Simulation summary

Crystal & Space group & Theory & Magnetic moment [μB per formula unit] \\
\hline
cubic Ni7Pt & Fm-3m & WC & 4.86 \\
hexagonal Ca2PdC6 & P-6m2 & DFT (r2SCAN) & 0.00 \\
Hf5Ge3Si & Pnma & DFT (r2SCAN) & 0.00 \\
tetragonal Li5NiOF5 & P4/mmm & DFT (r2SCAN) & 0.00 \\